Computed values

GGA-PBE gives HgTa2O6 in P21/c a unit-cell volume of 236.0 Å³ and a number of atoms in the cell of 18.

MACE-MPA-0 (machine-learned potential) predicts that CsLuO2 in P63/mmc has a unit cell volume (8 atoms) of 143.4 Å³.

HSE06+D3(BJ) predicts that InGeSbS in P3m1 has a cell volume of 106.2 Å³ and a number of atoms in the cell of 4.

GFN1-xTB (tight binding) predicts that ordered In0.5Ga0.5N in R3m has a unit-cell volume (hexagonal axes) of 179.2 Å³, a number of atoms in the cell of 12 and a volume per atom of 14.93 Å³.

MACE-MPA-0 (machine-learned potential) gives RbInS2 in P63/mmc a unit cell volume of 207.6 Å³ and a number of atoms in the cell of 8.

r²SCAN predicts that Cs2AuCuTe2 in C2/m has a volume of the unit cell of 525.0 Å³ and a number of atoms in the cell of 12.

GGA-PBEsol predicts that Sr2Au in Fm-3m has a unit cell volume (Z = 4) of 431.3 Å³.

r2SCAN+U gives Mg2VO4 in I41/amd a volume of the unit cell (Z = 4) of 288.7 Å³.

AM05 predicts that TaCr2Mn in F-43m has a conventional cell volume (Z = 4) of 199.0 Å³.

MACE-MPA-0 (machine-learned potential) gives WHfCSi in R3m a unit cell volume (hexagonal axes, Z = 3) of 168.6 Å³.

r²SCAN gives Na3PrTm2S6 in C2/m a cell volume V of 549.8 Å³ and a number of formula units Z of 2.

r²SCAN predicts that AlSi7C8 in F-43m has a volume of the conventional unit cell of 675.2 Å³, a number of atoms in the cell of 64 and a volume per atom of 10.55 Å³.

GGA-PBEsol predicts that GeO2 in I4/m has a unit cell volume of 275.9 Å³, a number of atoms in the cell of 24 and a volume per atom of 11.50 Å³.

r²SCAN gives WNb in Cmmm a cell volume V (4 atoms) of 67.18 Å³.

GGA-PBEsol predicts that Ca3Au9Sn2 in C2/m (remark: doubtful: it relaxed to a cell whose proportions differ from the given one's by over 8%) has a unit cell volume of 594.1 Å³, a number of atoms in the cell of 28 and a volume per atom of 21.22 Å³.

r²SCAN predicts that Dy5Co19P12 in P-62m has a cell volume (Z = 1) of 448.2 Å³.

GGA-PBE predicts that GdCo3B2 in P6/mmm has a cell volume V (Z = 1) of 65.88 Å³.

r²SCAN gives Sr2MnAs2 in Ibam a volume of the conventional unit cell of 546.0 Å³ and a number of atoms in the cell of 20.

BEEF-vdW predicts that AuCuIn2S4 in I-4 has a volume of the unit cell of 381.3 Å³ and a number of atoms in the cell of 16.

rev-vdW-DF2 predicts that TaMoSe4 in Pm has a unit cell volume (6 atoms) of 126.1 Å³.

r²SCAN predicts that Tc3Si in C2/m has a cell volume (16 atoms) of 215.2 Å³.

r²SCAN predicts that Hf2PtAl3 in P63/mmc has a volume of the unit cell (Z = 2) of 201.2 Å³.

r²SCAN gives FeAs in P4/nmm a cell volume V (4 atoms) of 84.16 Å³.

SevenNet-l3i5 (machine-learned potential) gives W3Ti4MoSi8 in Pm a cell volume of 232.1 Å³ and a number of formula units Z of 1.